According to hybrid DFT (HSE06), a defect pair of a Mg substitutional on Al and a C substitutional on Al (MgAl–CAl) in alpha-aluminium oxide (remark: C_Al–Mg_Al(-4) has rearranged away from the named sites; the host may rearrange around C_Al–Mg_Al(-4); C_Al–Mg_Al(-4) may not be converged) has a metastable (3-/4-) thermodynamic transition level above the valence band edge of 6.36 eV and a metastable (3-/4-) thermodynamic transition level below the conduction band edge of 1.74 eV.